At the r²SCAN, for the best-conducting or the mean polarisation level, CrB-type VB (Cmcm) (wavelength: 633, thickness: 10) (remark: above a zero of ε1 at 0.94 eV that is too damped to count) shows a lowest plasmon resonance energy (max-conductivity or avg. polarization) of 12.04 eV. At the DFT (r2SCAN) level, monoclinic NbGaBaO₅ (C2/c, No. 15) (remark: has imaginary modes; without LO-TO splitting) shows a top zone-centre optical mode of 869 cm^-1. At the DFT (PBEsol) level, K2NiF4-type MnRb₂F₄ (remark: not the ground state) shows a lowest q = 0 optical phonon frequency ν_opt (minus sign if imaginary) of 68.42 cm^-1. According to r²SCAN+rVV10, trigonal RhCdRbBr₆ (P312, No. 149) has an average Rb Bader charge of 0.87 e, an average Cd Bader charge of 1.07 e, an average Rh Bader charge of 0.76 e and an average Br Bader charge of -0.45 e. At the DFT (r2SCAN) level, the (0001) surface of Ca5Al9 (R-3m) shows a vacuum work function of 2.9 eV. At the DFT (r2SCAN) level, rhombohedral Re₂LuBa₄O₁₂ (R3̄m, No. 166) shows a ρ × λ (worst axis) of 121 ×10⁻¹⁶ Ω m² and a transport spin polarisation of 99 %. According to DFT (r2SCAN), amorphous GeTe (atomic ratio Ge:Te = 37:63) (remark: a learned potential made the glass) has a low-frequency dielectric constant of 25.933. According to HSE06 + spin-orbit coupling, monoclinic GaTe has an intrinsic S(900 K) along the σ_max axis of -512 μV/K, a S (undoped, second-best conducting axis, 900 K) of 297 μV/K and an intrinsic Seebeck coefficient along the least conductive principal axis at 900 K of -850 μV/K. According to DFT (r2SCAN), monoclinic GaCuSeS (Cc, No. 9) has a formation energy from the elements of -0.6 eV per atom. According to r²SCAN+U, tetragonal PuULi₂F₈ (I4̄, No. 82) has an electron effective mass for density of states calculations of 30 m₀, an electron effective density of states (Nc) at 300 K of 4.2e+21 cm^-3, an energy distance to the next-lowest conduction band with the same spin orientation of 0.19 eV, a DOS effective mass m*_DOS (holes) of 34 m₀, a 300 K effective density of valence-band states N_V of 5e+21 cm^-3 and an energy separation to the next valence band of the same spin of 0.04 eV. According to hybrid DFT (HSE06), orthorhombic Cd₂BeO₃ (Imm2, No. 44) (-0.8% equibiaxial strain in (001)) has a d_max from O to its first coordination shell of 1.813 Å and a lattice strain perpendicular to the (001) planes of 1.007 %. At the r²SCAN+U level, tetragonal NiMg₃₀SrO₃₂ (P4/mmm, No. 123) shows a shortest Mg–O bond length of 1.95 Å, a shortest Ni–O bond length of 1.96 Å and a shortest Sr–O bond length of 2.29 Å. At the hybrid DFT (HSE06) level, tetragonal ZnLa₂O₂ (I4/mmm, No. 139) shows a theoretical band-gap energy of 0.0 eV. At the DFT (r2SCAN) level, orthorhombic In₆Cu₂O₅Br₅ (Cmcm, No. 63) shows a volume per atom of 23 Å³ per atom. At the derived from AFQMC on cohesion (with the RPA's size correction) level, zinc-blende ZnSe shows a correlation component E_coh^corr of the cohesive energy of 1.14 eV per atom. According to DFT (r2SCAN), tetragonal Sc₅P₄Se (I4/m, No. 87) (remark: metallic, and in good metals electrons carry most of the heat) has an electronic thermal conductivity κ_e at 300 K estimated using the Wiedemann-Franz law of 50 W/(m K), a Pugh's ratio B/G of 1.41, a speed of longitudinal sound waves of 7.25 km s⁻¹, a transverse sound velocity of 4.38 km s⁻¹, an average sound speed v_avg of 4.84 km s⁻¹, a characteristic Debye temperature Θ of 539 K and a minimum lattice thermal conductivity of 1.2 W/(m K). According to rVV10, monoclinic FePS₃ (C2/m, No. 12) (remark: in its own antiferromagnetic order) has a net spin moment of 0.0 μB per atom. At the BEEF-vdW level, CdI2-type VTe₂ shows an average DOS within approximately ±0.4 eV of the Fermi level of 0.848 states/eV per atom, a DOS spin polarization near E_F of 62.46 % and a largest single-site spin moment (m_max) of 1.333 Bohr magnetons. According to DFT (PBEsol), tetragonal Cu₂TaTiGe₄ (P4mm, No. 99) has a lowest q = 0 optical phonon frequency ν_opt (minus sign if imaginary) of 101.1 cm^-1, a phonon contribution to the basal-plane electrical resistivity at 300 K of 12.86 μΩ·cm, a phonon resistivity ρ_ph parallel to c at T = 300 K of 49.22 μΩ·cm, an electron-phonon interaction constant lambda of 0.143 and an average distance an electron travels between collisions at 300 K of 18.20 nm. According to r²SCAN+U, triclinic InMnO₃ (P1̄, No. 2) has an energy above the hull (EAH) of 55 meV per atom and a mass density of 6.24 g/cm^3. At the r²SCAN + spin-orbit coupling level, holes in NbS4 (C2/c) (remark: The undoped crystal's own electrons and holes change the coefficient by 10 μV/K or more up to 10¹⁸ per cm³ at 900 K, and the second set's often at heavier doping and lower temperature too. Those values hang on the gap, and on giving electrons and holes the same relaxation time. r2SCAN usually makes a gap too narrow) shows an absolute Seebeck coefficient S(T = 900 K) at doping level N = 1e+18 cm⁻³ of 547 μV/K, an absolute Seebeck coefficient S(T = 900 K) at doping level N = 1e+19 cm⁻³ of 525 μV/K, an absolute Seebeck coefficient S(T = 900 K) at doping level N = 1e+20 cm⁻³ of 328 μV/K and an absolute Seebeck coefficient S(T = 900 K) at doping level N = 1e+21 cm⁻³ of 126 μV/K. At the DFT (LDA) level, hexagonal NaBC (P6̄m2, No. 187) shows a CBM effective mass of 0.31 m₀. According to DFT (r2SCAN), rhombohedral NbLiSeO₆ (R3, No. 146) (remark: doubtful: two programs disagree under PBEsol) has a formation energy from the elements of -1.7 eV per atom. According to DFT (r2SCAN), tetragonal TaZr₅Si₄ (P4/m, No. 83) has a maximum phonon wavenumber of 419 cm^-1, an average phonon wavenumber of 231 cm^-1, a Debye temperature Θ_D based on the mean phonon frequency ⟨ω⟩ of 443 K, a largest phonon DOS gap of 69 cm^-1, a vibrational zero-point energy of 43.0 meV per atom and a constant-volume specific heat (Cv, 298 K) of 0.297 kJ/(kg K).